Calculated properties

According to DFT-PBEsol, tetragonal scandium potassium fluoride (ScKF4) in No. 123 has a unit cell volume (Z = 1) of 79.95 Å³.
According to DFT-r2SCAN, Sr2Gd2O5 in Pbam has a cell volume V of 575.3 Å³ and a number of formula units Z of 4.
At the DFT-PBEsol level, orthorhombic ordered VGe0.5Si1.5 in No. 38 shows a cell volume V (12 atoms) of 155.3 Å³.
According to vdW-DF-cx, GaF3 in R-3c has a unit cell volume (hexagonal axes, Z = 6) of 278.6 Å³.